- orthorhombic HfO<sub>8</sub>Pb<sub>3</sub> [#65]: DFT (r2SCAN) (remark: no self-trapped carrier was found) self-trapping energy of the electron polaron 0.00 eV
- NaBa2YTi4O12 [P2/c]: DFT (r2SCAN) self-trapping energy of the electron polaron 0.84 eV, depth of the electron polaron state below the conduction band minimum 1.98 eV, energy level below the CBM of an electron self-trapped on Ti 1.98 eV